## BaZnOS [Cmcm]
r2SCAN results
unit cell volume (Z = 4): 312.5 Å³

## Ti4Co2Ni3 [C2/m]
r2SCAN results
unit cell volume (Z = 2): 233.3 Å³

## wurtzite ZnTe [P63mc]
Stillinger-Weber (force field) results
unit cell volume: 113.5 Å³
number of atoms in the cell: 4
volume per atom: 28.38 Å³

## Bi2Te3 [R-3c]
r2SCAN+rVV10 results
unit cell volume (hexagonal axes, Z = 6): 1131 Å³
volume per atom: 37.70 Å³

## InW [Pm-3m]
PET-MAD-S 1.6 (machine-learned potential) results
unit cell volume: 35.93 Å³
number of atoms in the cell: 2
volume per atom: 17.97 Å³

## Ge2SbScTe5 [P3m1]
rev-vdW-DF2 results
unit cell volume: 262.4 Å³
number of atoms in the cell: 9

## K2TeBr3Cl3 [Cm]
PBEsol results
unit cell volume: 561.6 Å³
number of formula units Z: 2
volume per atom: 31.20 Å³

## rocksalt MgSe
r2SCAN+rVV10 results
unit cell volume (8 atoms): 162.0 Å³
volume per atom: 20.25 Å³

## Mn3Cl8 [C2/m]
r2SCAN+rVV10 results
unit cell volume: 505.1 Å³
number of formula units Z: 2

## NbSiAs [P4/nmm]
PBEsol results
unit cell volume (Z = 2): 95.09 Å³

## Li2SrTaNbS7 [Cmmm]
MACE-MPA-0 (machine-learned potential) results
remark: doubtful: it relaxed to a cell whose proportions differ from the given one's by over 8%
unit cell volume: 1056 Å³
number of formula units Z: 4

## KCoS2 [P63/mmc]
r2SCAN+rVV10 results
unit cell volume (8 atoms): 144.3 Å³

## ZnAlNSe [R3m]
PBEsol+U results
unit cell volume (hexagonal axes, Z = 3): 183.1 Å³

## Y2Pt3CuSi4 [P-4m2]
r2SCAN results
unit cell volume (Z = 1): 168.7 Å³

## CoCrN2 [P63mc]
PET-OMat-S (machine-learned potential) results
unit cell volume (Z = 2): 68.64 Å³

## CaPtGe2 [Immm]
r2SCAN results
unit cell volume (32 atoms): 629.4 Å³

## TeSeO4 [C2221]
MACE-MPA-0 (machine-learned potential) results
unit cell volume (Z = 4): 380.6 Å³

## LaNiC2 [Amm2]
PBE results
unit cell volume (Z = 2): 112.1 Å³
volume per atom: 14.01 Å³

## K2SbNbO6 [Pmm2]
MACE-MPA-0 (machine-learned potential) results
unit cell volume (10 atoms): 132.2 Å³

## Y2Ni3 [Immm]
r2SCAN results
unit cell volume: 173.3 Å³
number of atoms in the cell: 10

## SnW3Se8 [Imm2]
GFN1-xTB (tight binding) results
remark: doubtful: it relaxed to a cell whose proportions differ from the given one's by over 8%
unit cell volume: 466.7 Å³
number of atoms in the cell: 24
volume per atom: 19.44 Å³

## AgNiCu2 [R-3m]
MACE-MPA-0 (machine-learned potential) results
unit cell volume (hexagonal axes): 160.4 Å³
number of atoms in the cell: 12

## ZrTi2Ni4Sb4 [I-42m]
r2SCAN results
unit cell volume: 416.0 Å³
number of formula units Z: 2
volume per atom: 18.91 Å³

## K3Np(PO4)2 [P21/m]
r2SCAN results
unit cell volume (28 atoms): 403.2 Å³

## Li2Be2PAs [P-6m2]
PBEsol results
unit cell volume: 86.14 Å³
number of atoms in the cell: 6
volume per atom: 14.36 Å³

## V2TeO7 [P212121]
r2SCAN results
unit cell volume: 667.2 Å³
number of formula units Z: 4

## Th3P4-type Hf3N4
HSE06+D3 results
unit cell volume (28 atoms): 290.6 Å³
volume per atom: 10.38 Å³

## In3Al2PSb4 [Cm]
HSE06 results
unit cell volume: 607.5 Å³
number of atoms in the cell: 20

## CrB-type ThRu
r2SCAN results
unit cell volume: 178.5 Å³
number of formula units Z: 4
volume per atom: 22.31 Å³

## KRhTeO6 [P312]
r2SCAN results
unit cell volume: 139.7 Å³
number of atoms in the cell: 9

## ordered Hf0.25Zr0.75VGe [I4mm]
r2SCAN results
unit cell volume (24 atoms): 401.6 Å³
volume per atom: 16.73 Å³

## Y3AlSe6 [Cmc21]
r2SCAN+rVV10 results
unit cell volume (Z = 4): 1030 Å³